DFT results

TaTiO4 (R-3m) was studied in MACE-MPA-0 (machine-learned potential), where its unit cell volume (hexagonal axes) equals 182.2 Å³ and its number of atoms in the cell equals 18.
Within LDA, Cd4PbS4Se (I-4m2) is found to have a unit cell volume (20 atoms) of 522.6 Å³ and a volume per atom of 26.13 Å³.